First-principles data

[r²SCAN] CaAg2SbS4 [I-4m2]: EFG Vzz (Ca) = 2.12 ×10²¹ V/m², asymmetry parameter of the electric field gradient at Ca = 0.00, magnitude of CQ(Ca) = 2.09 MHz, highest-frequency Ca NQR line = 0.448 MHz, EFG Vzz (Sb) = -4.88 ×10²¹ V/m², asymmetry parameter of the electric field gradient at Sb = 0.00